Calculated properties

tetragonal BaMg3Sr2 (P4/mmm, no. 123) by DFT (r2SCAN) -> modulus of elasticity in shear 11.8 GPa, E 29.3 GPa, Poisson's ratio 0.24, ρ_calc 2.77 g/cc, bulk modulus 19.2 GPa, universal anisotropy index A^U 2.0
triclinic B14Ba4O31Pb2Zn4 (P1, no. 1) by DFT (r2SCAN) -> modulus of elasticity in shear 29.1 GPa, E 74.8 GPa, Poisson's ratio 0.28, ρ_calc 4.56 g/cc, bulk modulus 53.0 GPa, universal anisotropy index A^U 2.6
tetragonal FeGa2Ir2MnTi2 (P-4m2, no. 115) by DFT (r2SCAN) -> modulus of elasticity in shear 64.3 GPa, E 171 GPa, Poisson's ratio 0.33, ρ_calc 10.8 g/cc, bulk modulus 169 GPa, universal anisotropy index A^U 3.9
cubic Ag2InNd (Fm-3m, no. 225) by DFT (r2SCAN) -> modulus of elasticity in shear 24.7 GPa, E 67.0 GPa, Poisson's ratio 0.36, ρ_calc 8.86 g/cc, bulk modulus 79.1 GPa, universal anisotropy index A^U 0.63
cubic InNi6Sc12 (Im-3, no. 204) by DFT (r2SCAN) -> modulus of elasticity in shear 37.0 GPa, E 96.2 GPa, Poisson's ratio 0.30, ρ_calc 4.56 g/cc, bulk modulus 80.9 GPa, universal anisotropy index A^U 0.01
trigonal AgBi2Pt (P-3m1, no. 164) by r2SCAN+rVV10 -> modulus of elasticity in shear 23.9 GPa, E 65.6 GPa, Poisson's ratio 0.37, ρ_calc 12.4 g/cc, bulk modulus 85.8 GPa, universal anisotropy index A^U 0.81
LiEuPSe4 (Ama2) by r2SCAN+rVV10 -> modulus of elasticity in shear 17.0 GPa, E 42.8 GPa, Poisson's ratio 0.26, ρ_calc 4.77 g/cc, bulk modulus 29.0 GPa, universal anisotropy index A^U 0.30
monoclinic AgMgSe4Sn2 (P2/m, no. 10) by DFT (r2SCAN) -> modulus of elasticity in shear 28.5 GPa, E 74.1 GPa, Poisson's ratio 0.30, ρ_calc 6.03 g/cc, bulk modulus 62.2 GPa, universal anisotropy index A^U 0.31
Ce2MgNi2 (P4/mbm) by DFT (r2SCAN) -> modulus of elasticity in shear 26.8 GPa, E 71.0 GPa, Poisson's ratio 0.33, ρ_calc 6.88 g/cc, bulk modulus 67.7 GPa, universal anisotropy index A^U 0.24
monoclinic lithium tetrachlorogallate (LiGaCl4) (P21/c, no. 14) by DFT (r2SCAN) -> modulus of elasticity in shear 6.6 GPa, E 16.3 GPa, Poisson's ratio 0.23, ρ_calc 2.45 g/cc, bulk modulus 9.2 GPa, universal anisotropy index A^U 0.70
rhombohedral CoK2O12Te3 (R-3m, no. 166) by r2SCAN+U -> modulus of elasticity in shear 80 GPa, E 197 GPa
Rh5Ir3 (P4/mmm) by DFT (r2SCAN) -> modulus of elasticity in shear 190 GPa, E 474 GPa, Poisson's ratio 0.25, ρ_calc 16.3 g/cc, bulk modulus 317 GPa, universal anisotropy index A^U 0.21
NbFe2Pd9 (P4/mmm) by DFT (r2SCAN) -> modulus of elasticity in shear 80.7 GPa, E 212 GPa, Poisson's ratio 0.32, ρ_calc 10.9 g/cc, bulk modulus 192 GPa, universal anisotropy index A^U 0.69
tetragonal BaMn2O5Tb (P4/nmm, no. 129) by r2SCAN+U -> modulus of elasticity in shear 73.5 GPa, E 186 GPa, Poisson's ratio 0.26, ρ_calc 6.83 g/cc, bulk modulus 124 GPa, universal anisotropy index A^U 0.69
monoclinic potassium selenocyanate (KSeCN) (P21/c, no. 14) by r2SCAN+rVV10 -> modulus of elasticity in shear 6.1 GPa, E 15.8 GPa, Poisson's ratio 0.31, ρ_calc 2.57 g/cc, bulk modulus 12.9 GPa, universal anisotropy index A^U 4.8 [measured: density = 2.347 g/cm³]
HoNiAl2 (Cmcm) by DFT (r2SCAN) -> modulus of elasticity in shear 64.9 GPa, E 160 GPa, Poisson's ratio 0.23, ρ_calc 6.63 g/cc, bulk modulus 99.1 GPa, universal anisotropy index A^U 0.51
tetragonal AgCd2GaTe4 (I-42m, no. 121) by r2SCAN+rVV10 -> modulus of elasticity in shear 15.2 GPa, E 40.9 GPa, Poisson's ratio 0.35, ρ_calc 5.86 g/cc, bulk modulus 45.4 GPa, universal anisotropy index A^U 0.88
tetragonal Lu5OSi3 (I4/mcm, no. 140) by DFT (r2SCAN) -> modulus of elasticity in shear 54.8 GPa, E 134 GPa, Poisson's ratio 0.22, ρ_calc 8.85 g/cc, bulk modulus 79.4 GPa, universal anisotropy index A^U 0.41
monoclinic As4Ba3Sn2 (P21/c, no. 14) by r2SCAN+rVV10 -> modulus of elasticity in shear 24.1 GPa, E 60.2 GPa, Poisson's ratio 0.25, ρ_calc 5.34 g/cc, bulk modulus 39.9 GPa, universal anisotropy index A^U 1.1
hexagonal BFe2O12P3 (P63/m, no. 176) by r2SCAN+U -> modulus of elasticity in shear 47.3 GPa, E 117 GPa, Poisson's ratio 0.24, ρ_calc 3.25 g/cc, bulk modulus 72.8 GPa, universal anisotropy index A^U 0.99 [measured: density = 3.263 g/cm³ (hexagonal, single crystal, calculated from X-ray cell)]
cubic Ir6RuV (Pm-3m, no. 221) by DFT (r2SCAN) -> modulus of elasticity in shear 234 GPa, E 574 GPa
Ti3GaC4 (Pm-3m) by DFT (r2SCAN) -> modulus of elasticity in shear 150 GPa, E 372 GPa
Li6CuB4O10 (P1) by DFT (r2SCAN) -> modulus of elasticity in shear 38.7 GPa, E 96.4 GPa, Poisson's ratio 0.24, ρ_calc 2.63 g/cc, bulk modulus 45.4 GPa, universal anisotropy index A^U 4.6
trigonal Ba26NO26Y (P-3m1, no. 164) by DFT (r2SCAN) -> modulus of elasticity in shear 36 GPa, E 93 GPa